SrYBi (I4/mmm) by r2SCAN+rVV10 → mean Bader basin volume (Sr) 22.9 Å³, mean Bader basin volume (Y) 26.0 Å³, mean Bader basin volume (Bi) 54.8 Å³
chalcopyrite Ga2AsP (I-42d), holes by r2SCAN + spin-orbit coupling → Seebeck coefficient at 600 K (doping 1e+18 per cm³) 582 μV/K, Seebeck coefficient at 600 K (doping 1e+19 per cm³) 386 μV/K, Seebeck coefficient at 600 K (doping 1e+20 per cm³) 207 μV/K, Seebeck coefficient at 600 K (doping 1e+21 per cm³) 79 μV/K
CuPd(110) on Y₂O₃(110) by r2SCAN+rVV10 (remark: this method failed a lab check: a work of adhesion's change between two substrates) → work of separation 1.30 J/m², work of adhesion (at most twice the metal's surface energy) 1.30 J/m², contact angle 109 degrees
Ca₂La₄Sn₂AsN (I4/mmm) by DFT-LDA → density of states within about 0.2 eV of the Fermi level 0.645 states/eV per atom